Calculated properties

crystal; space group; functional; remark; total energy per atom referenced to the 2H (trigonal prismatic) polymorph [meV per atom]
cubic tungsten disulphide (WS2); Pa-3; LDA (VWN); doubtful: it includes the strain energy of another functional's geometry; 652.4